Calculated properties

formula, space group, functional, result, expt.
Pd4Pt4Sb, "I4/mmm, tetragonal", r2SCAN meta-GGA, energy above hull 6 meV/atom; cohesive energy 4.83 eV/atom; states at Fermi level 0.90 per eV per atom; unenhanced Sommerfeld coefficient 19.08 mJ/(mol K²); density 15.78 g/cm³; formation energy with spin-orbit coupling -0.190 eV/atom, -
W2Co5Ir, "Amm2, orthorhombic", r2SCAN meta-GGA, energy above hull 85 meV/atom; cohesive energy 5.83 eV/atom; states at Fermi level 0.55 per eV per atom; unenhanced Sommerfeld coefficient 10.32 mJ/(mol K²); density 14.65 g/cm³; formation energy with spin-orbit coupling 0.013 eV/atom, -
double perovskite Ba2ScSbO6, -, PET-OMAD-S (machine-learned potential), lowest optical phonon at the zone centre (negative if imaginary) 105.7 cm⁻¹; mean linear thermal expansion coefficient at 300 K 9.268 10⁻⁶/K; mean Grüneisen parameter at 300 K 1.623; heat capacity at constant pressure at 300 K 208.0 J/(mol K); entropy at 298.15 K 232.2 J/(mol K), -
CdSiAs2, "P-4m2, tetragonal", r2SCAN meta-GGA, lowest optical phonon at the zone centre (negative if imaginary) 54.74 cm⁻¹; mean linear thermal expansion coefficient at 300 K 6.006 10⁻⁶/K; mean Grüneisen parameter at 300 K 0.759; heat capacity at constant pressure at 300 K 92.20 J/(mol K); entropy at 298.15 K 135.44 J/(mol K), CdSiAs2 (I-42d): standard entropy 150.8 J/(mol K)